First-principles data

compound & symmetry & case & theory & formation energy with Fermi level in mid gap [eV] \\
\hline
Cd₄TeSe₃ & R3m, no. 160 & tellurium-on-selenium antisite (Te_Se), 3a position (0, 0, 0.06), optimal growth conditions for forming this defect & r2SCAN+rVV10 with HSE06 band edges & 0.02 \\